Calculated properties

When Ba2La7As3Se6 [I4/mmm] is calculated with r2SCAN, the conventional cell volume (36 atoms) is 1097 Å³ and the volume per atom is 30.46 Å³.
When the magnesium palladium oxide Mg2PdO4 [Cmmm] is calculated with r2SCAN, the conventional cell volume (14 atoms) is 151.6 Å³ and the volume per atom is 10.83 Å³.
We ran r2SCAN on the manganese chromium selenide Mn2CrSe3 [P6_3/mcm] and found that its conventional cell volume is 233.5 Å³ and its number of formula units Z is 2.
When the cadmium tin oxide CdSnO2 [P4/nmm] is calculated with LDA, the conventional cell volume (8 atoms) is 124.0 Å³.